Computed values

ZrPd6Zn [P4/mmm] by r²SCAN → plasma energy 4.08 eV, √⟨v_F²⟩ 3.75 ×10⁵ m/s, ρλ 13.6 ×10⁻¹⁶ Ω m², minimum plasma frequency 3.17 eV, plasma frequency along the direction where it is highest 4.47 eV, resistivity scaling figure of merit ρλ for the best axis 12.2 ×10⁻¹⁶ Ω m²
Al5Ta [P6322] by r²SCAN → plasma energy 3.84 eV, √⟨v_F²⟩ 4.08 ×10⁵ m/s, ρλ 15.5 ×10⁻¹⁶ Ω m², minimum plasma frequency 3.54 eV, plasma frequency along the direction where it is highest 4.38 eV, resistivity scaling figure of merit ρλ for the best axis 11.9 ×10⁻¹⁶ Ω m²
Rh5Ge7 [I4mm] by r²SCAN → plasma energy 2.64 eV, √⟨v_F²⟩ 3.06 ×10⁵ m/s, ρλ 23.1 ×10⁻¹⁶ Ω m², minimum plasma frequency 2.60 eV, plasma frequency along the direction where it is highest 2.66 eV, resistivity scaling figure of merit ρλ for the best axis 22.6 ×10⁻¹⁶ Ω m²
BaAg2Al2 [I4/mmm] by r²SCAN → plasma energy 5.14 eV, √⟨v_F²⟩ 6.68 ×10⁵ m/s, ρλ 13.4 ×10⁻¹⁶ Ω m², minimum plasma frequency 3.66 eV, plasma frequency along the direction where it is highest 5.73 eV, resistivity scaling figure of merit ρλ for the best axis 10.8 ×10⁻¹⁶ Ω m²
CuIr3La2Sb4 [P-4m2] by r²SCAN → plasma energy 3.83 eV, √⟨v_F²⟩ 5.31 ×10⁵ m/s, ρλ 18.8 ×10⁻¹⁶ Ω m², minimum plasma frequency 2.31 eV, plasma frequency along the direction where it is highest 4.40 eV, resistivity scaling figure of merit ρλ for the best axis 14.5 ×10⁻¹⁶ Ω m²
Sc2CoAl4Si2 [I4/mmm] by r²SCAN → plasma energy 3.02 eV, √⟨v_F²⟩ 4.96 ×10⁵ m/s, ρλ 27.6 ×10⁻¹⁶ Ω m², minimum plasma frequency 2.00 eV, plasma frequency along the direction where it is highest 3.42 eV, resistivity scaling figure of merit ρλ for the best axis 21.5 ×10⁻¹⁶ Ω m²
MoYON2 [P1] by r²SCAN → plasma energy 1.96 eV, √⟨v_F²⟩ 2.66 ×10⁵ m/s, ρλ 36.6 ×10⁻¹⁶ Ω m², minimum plasma frequency 1.48 eV, plasma frequency along the direction where it is highest 2.41 eV, resistivity scaling figure of merit ρλ for the best axis 25.4 ×10⁻¹⁶ Ω m²
Ba4MgAu3 [Pmm2] by r²SCAN → plasma energy 2.95 eV, √⟨v_F²⟩ 4.13 ×10⁵ m/s, ρλ 25.1 ×10⁻¹⁶ Ω m², minimum plasma frequency 2.09 eV, plasma frequency along the direction where it is highest 3.59 eV, resistivity scaling figure of merit ρλ for the best axis 17.1 ×10⁻¹⁶ Ω m²